At the r2SCAN level, the (010) Ga2AlNAs2 surface in Cm, #8 (thickness t = 3.7 Å) shows an average nearest-neighbor distance of 2.022 Å, a film thickness (nucleus to nucleus) of 2.890 Å and a minimum interatomic distance of 1.810 Å.